BeHfN2 in P3m1 by DFT-r2SCAN -> unit cell volume (4 atoms) 41.60 Å³
Hf3B4 in Immm by DFT-HSE06 -> unit cell volume (14 atoms) 162.5 Å³
CHfNb in R3m by HISS+SOC -> cell volume V (hexagonal axes) 135.0 Å³, number of formula units Z 3
CNNbZr in P4/nmm by DFT-r2SCAN -> unit-cell volume 94.16 Å³, number of atoms in the cell 8
KO6Rh3 in P-31m by DFT-r2SCAN -> volume of the conventional unit cell 154.7 Å³, number of formula units Z 1
La2NbO5 in P4/m by DFT-r2SCAN -> unit cell volume (Z = 8) 997.1 Å³, volume per atom 15.58 Å³
LaHSe in P-6m2 by DFT-r2SCAN -> unit cell volume (Z = 1) 59.97 Å³
CsHoTe3Zn in Cmcm by SCAN -> unit cell volume 866.2 Å³, number of formula units Z 4
Ga4Ni3Sr2Zn in P-4m2 by DFT-PBEsol -> unit cell volume 177.8 Å³, number of formula units Z 1, volume per atom 17.78 Å³
CsGdTe3Zn in Cmcm by r2SCAN+D4 -> cell volume (24 atoms) 879.6 Å³
Ni3U in P-4m2 by DFT-r2SCAN -> unit cell volume 164.9 Å³, number of formula units Z 3
Ba2GaO6Ta in Fm-3m by r2SCAN+D3(BJ)-ATM -> cell volume (40 atoms) 521.1 Å³, volume per atom 13.03 Å³
Al3Be14Mn2 in P-6m2 by DFT-r2SCAN -> unit cell volume 175.0 Å³, number of atoms in the cell 19, volume per atom 9.210 Å³
Cl6In3K in P21/c by r2SCAN+rVV10 -> unit cell volume (Z = 2) 578.4 Å³, volume per atom 28.92 Å³
Ga2InN7Sc2Y2 in Imm2 by DFT-PBEsol -> unit cell volume 331.4 Å³, number of atoms in the cell 28
AlAs4BIn2 in Cm by DFT-r2SCAN -> unit cell volume 367.5 Å³, number of atoms in the cell 16, volume per atom 22.97 Å³
MgIn2SiSe6 in R-3 by SevenNet-l3i5 (machine-learned potential) -> conventional cell volume (hexagonal axes, Z = 3) 722.7 Å³
Nb5W4 in I4/mmm by DFT-PBEsol -> volume of the unit cell (Z = 2) 298.0 Å³
OsTm3 in Pnma by DFT-r2SCAN -> unit cell volume (16 atoms) 399.7 Å³
CeInNa2Te4 in P2/m by r2SCAN+rVV10 -> unit cell volume (8 atoms) 253.4 Å³
PbSbTe in P3m1 by r2SCAN+rVV10 -> cell volume V (Z = 2) 200.0 Å³, volume per atom 33.33 Å³
Ti4CNS2 in P-3m1 by DFT-r2SCAN -> volume of the unit cell (8 atoms) 98.48 Å³
Cl4K2Pd in P4/mmm by DFT-PBE -> cell volume (Z = 1) 216.8 Å³, volume per atom 30.97 Å³
LaTaO4 in P-4m2 by DFT-PBE -> volume of the unit cell 76.78 Å³, number of atoms in the cell 6, volume per atom 12.80 Å³